Simulation summary

Task: estimate the MACE-MPA-0 (machine-learned potential) result for V3Cr4 intermetallic (R-3) (uniaxial strain ∥ [0001]: -0.5%).
Answer: E_strain 0.176 meV/atom and applied uniaxial stress (σ > 0 for tension) -0.913 GPa

Task: estimate the PET-OMat-S (machine-learned potential) result for half-Heusler NbIrGe (uniaxial strain ∥ [111]: +1.5%).
Answer: E_strain 2.839 meV/atom and applied uniaxial stress (σ > 0 for tension) 3.273 GPa